## hexagonal HoErHfB6 [P6mm, No. 183]
r2SCAN+rVV10 results
volume of the conventional unit cell: 99.18 Å³
number of formula units Z: 1

## orthorhombic LuScB8 [Cmmm, No. 65]
DFT (r2SCAN) results
volume of the conventional unit cell (Z = 4): 382.8 Å³
volume per atom: 9.570 Å³

## Ta4VCN4 [Cm]
PET-MAD-S 1.6 (machine-learned potential) results
volume of the conventional unit cell: 210.5 Å³
number of atoms in the cell: 20
volume per atom: 10.53 Å³

## Ga4V2O9 [P-3c1]
hybrid DFT (HSE06) results
volume of the conventional unit cell: 294.3 Å³
number of formula units Z: 2

## hexagonal La2PdNiSb2 [P-6m2, No. 187]
DFT-PBEsol results
volume of the conventional unit cell (Z = 1): 142.8 Å³

## tetragonal Co8Si [I4/mmm, No. 139]
DFT (r2SCAN) results
volume of the conventional unit cell (Z = 2): 195.4 Å³

## monoclinic Zn3PCl3 [Pm, No. 6]
PET-OMat-S (machine-learned potential) results
volume of the conventional unit cell: 176.9 Å³
number of formula units Z: 1

## orthorhombic Ag2In3Ga9 [Immm, No. 71]
DFT (r2SCAN) results
volume of the conventional unit cell: 554.7 Å³
number of formula units Z: 2

## trigonal HoCuSnCl6 [P3, No. 143]
DFT (r2SCAN) results
volume of the conventional unit cell: 248.8 Å³
number of formula units Z: 1

## monoclinic In2BNP2 [Cm, No. 8]
DFT (LDA) results
volume of the conventional unit cell (12 atoms): 198.5 Å³

## trigonal Nb4RuRhAl6 [P-3m1, No. 164]
DFT (LDA) results
volume of the conventional unit cell: 180.1 Å³
number of formula units Z: 1

## tetragonal Sr3CaZn2 [P4mm, No. 99]
MACE-MPA-0 (machine-learned potential) results
volume of the conventional unit cell: 215.1 Å³
number of formula units Z: 1
volume per atom: 35.85 Å³

## tetragonal Mg2ZrTiPd4Bi4 [I-4, No. 82]
DFT (r2SCAN) results
volume of the conventional unit cell: 532.0 Å³
number of formula units Z: 2

## triclinic CoCu2GeAs3 [P-1, No. 2]
r2SCAN+rVV10 results
volume of the conventional unit cell: 1100 Å³
number of formula units Z: 10

## monoclinic Mn5VO8 [C2/m, No. 12]
r2SCAN+U results
volume of the conventional unit cell: 648.5 Å³
number of atoms in the cell: 56

## A15 Cr3Ir
optB88-vdW results
volume of the conventional unit cell (8 atoms): 99.50 Å³

## hexagonal Zr2Te3F2 [P-6m2, No. 187]
r2SCAN+rVV10 results
volume of the conventional unit cell: 163.7 Å³
number of atoms in the cell: 7
volume per atom: 23.38 Å³

## tetragonal ordered Ge0.5Si0.5O2 [I-4m2, No. 119]
rigid-ion Morse (force field) results
volume of the conventional unit cell (12 atoms): 114.9 Å³

## Cs2SeBr6 [P-3m1]
optB86b-vdW results
volume of the conventional unit cell (Z = 1): 308.2 Å³
volume per atom: 34.25 Å³

## tetragonal Ru4CuAl5 [P4/mmm, No. 123]
DFT (r2SCAN) results
volume of the conventional unit cell: 132.3 Å³
number of atoms in the cell: 10

## C15 TiCo2 [Fd-3m, No. 227]
DFT (r2SCAN) results
volume of the conventional unit cell (Z = 8): 284.7 Å³
volume per atom: 11.86 Å³

## tetragonal CsLaSn2O6 [I-42m, No. 121]
SevenNet-l3i5 (machine-learned potential) results
volume of the conventional unit cell: 289.7 Å³
number of formula units Z: 2
volume per atom: 14.48 Å³

## hexagonal TaZrVN3 [P-6, No. 174]
r2SCAN+SOC results
volume of the conventional unit cell: 66.24 Å³
number of atoms in the cell: 6

## tetragonal NaMgPd2 [P4/mmm, No. 123]
DFT (r2SCAN) results
volume of the conventional unit cell: 68.00 Å³
number of atoms in the cell: 4

## cubic La4BiSb3 [Pm-3m, No. 221]
DFT (r2SCAN) results
volume of the conventional unit cell (8 atoms): 285.7 Å³

## monoclinic Ba2CuCl6 [P21/c, No. 14]
r2SCAN+U+rVV10 results
volume of the conventional unit cell: 488.5 Å³
number of atoms in the cell: 18

## monoclinic FrAgCu2Se2 [C2/m, No. 12]
r2SCAN+D3(BJ) results
volume of the conventional unit cell (Z = 2): 371.9 Å³

## Zr3SeS2H3Cl3 [Cm]
HSE06+D3(BJ) results
volume of the conventional unit cell (24 atoms): 393.6 Å³
volume per atom: 16.40 Å³

## orthorhombic YAg [Cmcm, No. 63]
DFT (r2SCAN) results
volume of the conventional unit cell (Z = 4): 197.0 Å³

## rhombohedral Mg2HfGeO6 [R3, No. 146]
DFT-PBE results
volume of the conventional unit cell (hexagonal axes, Z = 3): 327.4 Å³

## trigonal GaGeO3 [P-31m, No. 162]
hybrid DFT (HSE06) results
volume of the conventional unit cell (Z = 2): 124.5 Å³
volume per atom: 12.45 Å³

## Ga6AlN3As4 [Imm2]
DFT (r2SCAN) results
volume of the conventional unit cell (28 atoms): 482.2 Å³
volume per atom: 17.22 Å³